Calculated properties

With WC, we obtain for the (100) surface plane of LiCuO₂ (space group C2/m, monoclinic) (7.5 Å thin film) a surface ionization potential of 5.88 eV.
With PBE, we obtain for MgSnCd₂S₄ (space group C2/m, monoclinic) (under an applied pressure of 12 GPa) a calculated bandgap energy of 0.00 eV.
Calculations on Li₂BaAs₂ (space group I4/mmm, tetragonal) with r2SCAN yield a ρ of 4.53 g/cm³, an energy relative to competing phases of -29 meV/atom and an atomization energy per atom of 3.22 eV atom⁻¹.
Experiment gives CaMnSi2O6 (C2/c) a formation enthalpy of -2947.2 kJ/mol (clinopyroxene, 298 K). With PBE, we obtain for clinopyroxene CaMnSi₂O₆ an E_f of -2.59 eV atom⁻¹.
With a calculation of effective masses (r2SCAN on HSE06's structure, without spin-orbit coupling), we obtain for cadmium metagermanate ilmenite a lowest hole effective mass in any crystal direction of 2.30 m_0, a maximum eigenvalue of the hole effective-mass tensor of 3.59 m_0, a vertical energy spacing from the valence band edge to the next band below of 0.36 eV, a minimum energy separation to the next conduction band for states near the CBM of 4.23 eV, a minimum splitting between the top two valence bands near the VBM of 0.00 eV and an energy of the lowest opposite-spin conduction state above the conduction band minimum of 0.00 eV.
With r2SCAN, we obtain for D03 LaMg₃ a ħω_p (r²SCAN) of 4.15 eV, a r2SCAN square-wire resistivity ρ (w = 8 nm, T = 300 K) of 39.1 micro-ohm cm, a Ziman resistivity ρ_e-ph at T = 77 K (r²SCAN) of 3.51 micro-ohm cm, a r2SCAN relative temperature coefficient of the electron-phonon resistivity, d(ln ρ)/dT, at 300 K of 0.36 % per K, a Drude relaxation time at 300 K (r2SCAN) of 14.1 fs and a resistivity anisotropy ρ_max/ρ_min (r2SCAN) of 1.
Calculations on Be(CN)₂ (space group P4̄3m, cubic) with r2SCAN yield a static relative permittivity of 2.9.
With r2SCAN+U+rVV10, we obtain for CaMnO4H3 (space group P-1) a maximum atomic magnetic moment μ_max of 3.33 Bohr magnetons, a magnetisation μ_0M of 0.00 T and an energy advantage of parallel spin alignment over the best alternative arrangement of -3 meV per magnetic atom.